Simulation summary

formula, symmetry, theory, drop in electron drift velocity from its peak to its value at twice the peak field [%], maximum of the electron velocity–field curve [10⁷ cm/s], E-field to attain 90% of max. electron velocity [kV/cm], Monte Carlo electron mobility along the field [cm²/Vs], electric field at peak electron drift velocity [kV/cm], average electron energy at 100 kV/cm [eV]
Ag2ZnSiTeSe3, Cm, ensemble Monte Carlo (on r²SCAN's valleys corrected by HSE06), 24, 1.56, 16, 1100, 21, 0.662